Calculated properties

Within r²SCAN+rVV10, SrMgBiI [R-3m] is found to have a conventional cell volume (hexagonal axes) of 883.2 Å³ and a number of atoms in the cell of 24.